First-principles data

With rev-vdW-DF2, we obtain for tetragonal Rb₄Li₃CuSe₂S₂ in P4̄m2, #115 a volume of the conventional unit cell (24 atoms) of 580.3 Å³.
Calculations on monoclinic Cu₂CdSnTe₃Se in Cm, #8 with r²SCAN+rVV10 yield a volume of the conventional unit cell of 452.3 Å³ and a number of formula units Z of 2.
With DFT (r2SCAN), we obtain for tetragonal FeSc₂Si₂ in P4/mbm, #127 (remark: doubtful) a unit cell volume of 163.9 Å³ and a number of atoms in the cell of 10.
With DFT-PBEsol, we obtain for BaSrCaTaO6 in Cm a volume of the conventional unit cell of 293.0 Å³, a number of formula units Z of 2 and a volume per atom of 14.65 Å³.
Calculations on monoclinic ZrSnSe₄ in P2/m, #10 with PBE+D3(BJ) yield a unit-cell volume (6 atoms) of 150.3 Å³.
With MACE-MPA-0 (machine-learned potential), we obtain for CuFe2Co2Ni7 in P-4m2 a volume of the unit cell (Z = 1) of 134.3 Å³ and a volume per atom of 11.19 Å³.
With DFT (r2SCAN), we obtain for orthorhombic TmAsSe in Pnma, #62 a unit cell volume of 257.8 Å³ and a number of formula units Z of 4.
Calculations on trigonal GaAlSb₂ in P3m1, #156 with PBEsol+D3(BJ) yield a cell volume of 111.6 Å³ and a number of atoms in the cell of 4.